Computed values

CuGePSe (R3m) by SevenNet-0 (machine-learned potential) → volume of the unit cell (hexagonal axes) 253.3 Å³, number of atoms in the cell 12, volume per atom 21.10 Å³
Sr3Rh2Si3O12 (Ia-3d) by r²SCAN → cell volume V 1902 Å³, number of formula units Z 8
Ba2ZnTeO6 (R-3m) by HSE06 → unit cell volume (hexagonal axes, 60 atoms) 845.4 Å³, volume per atom 14.09 Å³
WMo3Se8 (Imm2) by PBE+D3(BJ) → unit cell volume 474.5 Å³, number of formula units Z 2, volume per atom 19.77 Å³
K2Th2P3F (P-6m2) by r²SCAN → unit cell volume (Z = 1) 218.7 Å³
ThPbBr6 (P-31c) by r²SCAN+rVV10 → cell volume V 573.6 Å³, number of atoms in the cell 16
Ge2Sc2S2Te3 (Cm) by PET-OMAD-S (machine-learned potential) → cell volume V 449.5 Å³, number of formula units Z 2, volume per atom 24.97 Å³
lanthanum ruthenium silicide LaRu3Si2 (P6/mmm) by PET-MAD-S 1.6 (machine-learned potential) → conventional cell volume (6 atoms) 100.0 Å³, volume per atom 16.67 Å³
ordered Hf0.875Ti0.125SnO4 (Fmmm) by r²SCANh → cell volume V 2327 Å³, number of atoms in the cell 192
α-MoB2 (P6/mmm) by PBEsol → conventional cell volume 25.86 Å³, number of formula units Z 1
yttrium indium arsenide YIn2As3 (I4/mmm) by PBEsol → unit cell volume (Z = 2) 278.4 Å³, volume per atom 23.20 Å³
ZrMnO4 (P21/c) by PBEsol → cell volume 129.9 Å³, number of atoms in the cell 12, volume per atom 10.82 Å³
calcium tin oxide Ca9Sn3O2 (P-3m1) by r²SCAN+rVV10 → unit cell volume (Z = 1) 344.7 Å³, volume per atom 24.62 Å³
Li2In3Si2As (Imm2) by r²SCAN → unit cell volume (16 atoms) 358.4 Å³
Tl2PuO4 (Pbam) by r²SCAN → cell volume V 255.4 Å³, number of atoms in the cell 14, volume per atom 18.24 Å³
Au5In (P-6m2) by HSE06 → unit cell volume (Z = 1) 110.3 Å³
Ti4AuZn intermetallic (P4/mmm) by r²SCAN → unit-cell volume 99.00 Å³, number of formula units Z 1, volume per atom 16.50 Å³
AcAlSi (P-6m2) by PBEsol → volume of the conventional unit cell (3 atoms) 72.96 Å³
Cu3AsS3 (R3c) by r²SCAN → unit cell volume (hexagonal axes) 758.1 Å³, number of formula units Z 6
Mg3Sn2PbS3Se3 (Cm) by PBE → unit cell volume (Z = 2) 561.8 Å³, volume per atom 23.41 Å³
rock-salt yttrium monophosphide (Fm-3m) by HSE06 → unit cell volume 181.5 Å³, number of atoms in the cell 8
manganese ruthenium copper arsenide MnRuCu3As (P4/nmm) by r²SCAN → unit cell volume 156.4 Å³, number of formula units Z 2, volume per atom 13.03 Å³
hexagonal nickel monosulfide by BEEF-vdW → volume of the unit cell (Z = 2) 56.12 Å³, volume per atom 14.03 Å³
FeCoPtNi intermetallic (Pmmm) by EAM (force field) → unit cell volume (4 atoms) 46.91 Å³